First-principles data

## α-alumina in R3̄c, substitutional Cr impurity at the Al site
DD-RSH-CAM results
remark: further charges may be stable
emission FWHM at room temperature for hole capture in charge state -1: 0.92 eV

## Ca2HfO4 in Pbam, N on O's site, site 4g at 0.23 0.04 0
r2SCAN with HSE06 band edges results
emission linewidth at room temperature for electron capture by the 0 charge state: 0.70 eV

## BiGaO₆Te in P312, interstitial H atom
r2SCAN with HSE06 band edges results
emission FWHM at room temperature for hole capture in charge state -1: 0.69 eV

## beta-yttrium fluoride, Y interstitial
r2SCAN with HSE06 band edges results
emission FWHM at room temperature for hole capture in charge state +2: 0.77 eV

## cubic cadmium sulfide in F4̄3m, interstitial Fe atom
r2SCAN with HSE06 band edges results
remark: further charges may be stable
emission FWHM at room temperature for hole capture in charge state +1: 0.51 eV

## BeCdTe₂ in I4̄2d, substitutional Co impurity at the Cd site
r2SCAN+rVV10 with HSE06 band edges results
emission FWHM at room temperature for hole capture in charge state -1: 0.24 eV

## anatase TiO2 in I41/amd, Bi on Ti's site
r2SCAN with HSE06 band edges results
emission FWHM at room temperature for hole capture in charge state -1: 0.58 eV

## RbCdCl3 in Pnma, In on Cd's site
r2SCAN+rVV10 with HSE06 band edges results
remark: further charges may be stable
emission FWHM at room temperature for hole capture in charge state -1: 0.60 eV

## Ga₃O₇P in R3m, substitutional Zn impurity at the Ga site
r2SCAN with HSE06 band edges results
remark: further charges may be stable
emission linewidth at room temperature for electron capture by the 0 charge state: 0.73 eV

## 2H-tungsten disulfide, interstitial Co atom
r2SCAN+rVV10 with HSE06 band edges results
emission FWHM at room temperature for hole capture in charge state -1: 0.18 eV

## KTP-type potassium germanyl phosphate, substitutional vanadium impurity at the Ge site, site at 0.13 0.5 0.56, multiplicity 4, Wyckoff letter a
r2SCAN with HSE06 band edges results
remark: further charges may be stable
emission linewidth at room temperature for electron capture by the +1 charge state: 0.74 eV

## Li₇O₆Ta in R3, substitutional Ti impurity at the Ta site
r2SCAN with HSE06 band edges results
emission linewidth at room temperature for electron capture by the 0 charge state: 0.78 eV

## LiBeN in P21/c, Al on Be's site
r2SCAN with HSE06 band edges results
emission FWHM at room temperature for hole capture in charge state 0: 0.69 eV

## CaV₂O₆ (calcium metavanadate) in C2/m, antisite vanadium on the Ca sublattice
r2SCAN with HSE06 band edges results
emission linewidth at room temperature for electron capture by the +2 charge state: 0.49 eV

## BaBiFMg in P4/nmm, substitutional C impurity at the Bi site
r2SCAN+rVV10 with HSE06 band edges results
emission linewidth at room temperature for electron capture by the 0 charge state: 0.31 eV

## F₆SnSr in Fm3̄m, vacancy on the F sublattice
r2SCAN with HSE06 band edges results
emission FWHM at room temperature for hole capture in charge state 0: 0.90 eV